## CdGa12P12S [R3]
r2SCANh results
total magnetic moment: 0.00 μB per formula unit

## PdFe₇ [I4/mmm]
r²SCAN results
remark: another spin order may be lower
total spin moment: 19.84 μB/formula unit

## PtCaH₂ [P4/mmm]
GGA-PBEsol results
total spin moment: 0.00 μB per formula unit

## Cu2FeSn3S8 [R-3m]
r2SCAN+rVV10 results
total magnetic moment: 0.00 μB/formula unit

## Ga₂Ir₂Gd [P4/nmm]
r²SCAN results
remark: the magnetic order is undecided
total spin moment: 0.00 μB/formula unit

## Fe₂Ni [I4/mmm]
GGA-PBE results
net magnetic moment: 5.68 μB per formula unit

## VNbO₅ [Pmn2₁]
r²SCAN results
total magnetic moment per formula unit: 0.00 μB

## Ga₃CsSe₅ [P2₁/c]
r2SCAN+rVV10 results
total spin moment per formula unit: 0.00 μB

## NiMgO₂ [I4₁/amd]
r2SCAN+U results
net moment: 0.00 μB/formula unit

## V₂Eu₂O₇ [C2/m]
r²SCAN results
total spin moment: 14.00 μB per formula unit

## MoVS3Te [P3m1]
HSEsol results
remark: another spin order may be lower
magnetic moment per formula unit: 1.05 μB

## MnFe6PtN2 [P4/mmm]
GGA-PBE results
net moment: 18.45 μB/formula unit

## PbKBrF₂ [Cmcm]
r2SCAN+rVV10 results
magnetic moment: 0.00 μB/formula unit

## Rh2CoZn5 [P-1]
GGA-PBE results
net magnetic moment: 0.00 μB per formula unit

## NbNi5 [F-43m]
r²SCAN results
total magnetic moment: 0.74 μB/formula unit

## GaDySb₂ [C222₁]
r2SCAN+rVV10 results
remark: 4f moments left out
magnetic moment: 0.00 μB per formula unit